Q: What does r2SCAN+rVV10 give for CaMg₂BiAs (P3m1) (T = 600 K)?
A: The percentage ratio of third-order to harmonic forces under classical thermal sampling is 28, the percent of heat-carrying phonon scattering due to four-phonon processes is 12 and the coherences' conductivity κC as a percentage of total lattice thermal conductivity is 6.

Q: What does r2SCAN meta-GGA give for BiAlRuO6 (P42nm)?
A: The bismuth electric field gradient (Vzz) is 17.2 ×10²¹ V/m², the electric field gradient asymmetry η at the bismuth nucleus is 0.02, the magnitude of the Bi quadrupole coupling constant is 176 MHz, the Bi NQR frequency ν_NQR (highest line) is 29.3 MHz, the aluminum electric field gradient (Vzz) is -1.16 ×10²¹ V/m² and the electric field gradient asymmetry η at the aluminum nucleus is 0.21.

Q: What does DFT (PBEsol) give for a neutral C interstitial in BaGe3 (I4/mmm) (32-atom cell)?
A: The D(E) averaged from about 0.4 eV below to about 0.4 eV above EF is 0.383 states/eV per atom.

Q: What does r2SCAN meta-GGA give for Na3Mn2PuSe6 (C2/m)?
A: The Mn 3d electron count per atom (filled states) is 5.3, the occupied Mn 3d band centre relative to EF is -3.28 eV, the Pu 6d electron count per atom (filled states) is 2.4, the Pu 5f electron count per atom (filled states) is 5.1, the occupied Pu 5f band centre relative to EF is -1.47 eV and the Se 4p electron count per atom (filled states) is 4.8.

Q: What does r2SCAN+rVV10 give for CsGdZnTeSe₂ (Cmcm)?
A: The magnitude of the Gd spin magnetic moment with spin-orbit coupling is 6.96 Bohr magnetons.

Task: estimate the r2SCAN meta-GGA result for Ba₅Ge₂As (I4/mcm).
Answer: electron count per formula unit in the interstitial region 0.17

Task: estimate the rigid-ion Morse (force field) result for ZnTiO3 (Cmc21) (remark: doubtful: it relaxed to a cell whose proportions differ from the given one's by over 8%).
Answer: lowest q = 0 optical phonon frequency ν_opt (minus sign if imaginary) 65.05 1/cm

Task: estimate the BEEF-vdW result for inverse spinel NiFe₂O₄ (Imma).
Answer: net spin moment 0.3 μB/atom
In experiments on NiFe2O4 (inverse spinel, Fd-3m), the saturation moment per atom is 0.329 μB (extrapolated to 0 K).

Q: What does r2SCAN meta-GGA give for a neutral vacancy on the germanium sublattice (VGe) in La₅Sn₂Ge (Pbam) (Ge-rich)?
A: The ΔEf is 2.5 eV.

Q: What does r2SCAN+U give for Na₂PbNpBr₈ (P2/m)?
A: The average Bader charge of Na is 0.88 e, the average Bader charge of Pb is 1.24 e, the average Bader charge of Np is 2.19 e and the average Bader charge of Br is -0.65 e.

Task: estimate the HSEsol result for KMgSb (P4/nmm).
Answer: calculated Eg^dir 1.89 eV, calculated band gap with SOC 1.66 eV, density 3.29 g/cm3 and ΔE vs. competing phases -122 meV atom⁻¹

Task: estimate the r2SCAN+rVV10 result for C₁₈H₂₆N₂O₂₀Yb₂ (P-1).
Answer: magnitude of the Yb spin magnetic moment with spin-orbit coupling 0.88 Bohr magnetons and net spin moment μS from a spin-orbit calculation 0.91 μB per formula unit

Q: What does r2SCAN meta-GGA give for a-Al₁₆.₂Si₁₅.₅Y₅.₂O₆₃.₁ (remark: a learned potential made the glass)?
A: The energy of formation is -3.128 eV/atom.

Q: What does r2SCAN meta-GGA give for Mg₈AgAu₂ (Immm) (remark: metallic, and in good metals electrons carry most of the heat)?
A: The bulk modulus divided by modulus of rigidity is 3.44, the longitudinal speed of sound is 3.95 km s⁻¹, the shear-wave speed cs is 1.81 km s⁻¹, the average elastic wave velocity vm is 2.04 km s⁻¹, the Debye temperature is 225 K and the amorphous limit of the lattice thermal conductivity is 0.58 W/mK.

Q: What does r2SCAN + spin-orbit coupling give for mobile holes (h⁺) in Cs₂TlBiF₆ (Fm-3m)?
A: The Seebeck coefficient at 300 K and a carrier concentration of 1e+18 cm⁻³ is 371 uV/K, the Seebeck coefficient at 300 K and a carrier concentration of 1e+19 cm⁻³ is 184 uV/K and the Seebeck coefficient at 300 K and a carrier concentration of 1e+20 cm⁻³ is 56 uV/K.

Q: What does r2SCAN meta-GGA give for LaNi₂Al₅ (Immm)?
A: The intrinsic resistivity at 300 K is 11 micro-ohm cm.

Q: What does r2SCAN meta-GGA give for Sr2RhGe2 (C2/m)?
A: The average Bader charge of Sr is 1.31 e, the average Bader charge of Rh is -0.89 e and the average Bader charge of Ge is -0.87 e.

Q: What does r2SCAN meta-GGA give for Cu₂CdO₄ (I4₁/a)?
A: The density is 6.76 g/cm3, the ΔE vs. competing phases is -65 meV atom⁻¹ and the atomisation energy per atom is 3.76 eV/atom.

Task: estimate the r2SCAN+rVV10 result for (N₂H₆)(C₂O₂N₈) (P-1).
Answer: carbon electric field gradient (Vzz) 1.47 ×10²¹ V/m², electric field gradient asymmetry η at the carbon nucleus 0.50, oxygen electric field gradient (Vzz) 26.2 ×10²¹ V/m², electric field gradient asymmetry η at the oxygen nucleus 0.21, magnitude of the O quadrupole coupling constant 16.2 MHz and O NQR frequency ν_NQR (highest line) 4.83 MHz

Q: What does r2SCAN meta-GGA give for CaIrZnAl (C2/m)?
A: The modulus of rigidity (G) is 30.8 GPa, the Young's modulus is 78.3 GPa, the Poisson's ratio is 0.27, the density is 6.87 g/cm3, the bulk modulus (K) is 55.2 GPa and the Ranganathan–Ostoja-Starzewski anisotropy index is 0.42.

Task: estimate the r2SCAN+rVV10 result for RbKAgI3 (P21/m).
Answer: mean Rb Bader volume 29.6 Å3, mean K Bader volume 22.1 Å3, mean Ag Bader volume 23.4 Å3 and mean I Bader volume 54.5 Å3

Task: estimate the r2SCAN meta-GGA result for brannerite-type CdV₂O₆ (C2/m) (T = 600 K).
Answer: frequency below which phonons contribute 50% of κL 119 1/cm and frequency below which phonons contribute 90% of κL 670 1/cm

Q: What does r2SCAN meta-GGA give for PbHgF₆ (R-3)?
A: The lead electric field gradient (Vzz) is -5.14 ×10²¹ V/m², the electric field gradient asymmetry η at the lead nucleus is 0.00, the fluorine electric field gradient (Vzz) is 15.2 ×10²¹ V/m² and the electric field gradient asymmetry η at the fluorine nucleus is 0.28.

Task: estimate the r2SCAN meta-GGA result for CaHfN2 (I-42d).
Answer: density 6.238 g/cm3, average nearest-neighbor distance 2.143 Å, lattice constant a 5.428 Å, c-axis lattice parameter 8.911 Å and ⟨dNN⟩ (Ca site, 4-fold coordination) 2.406 Å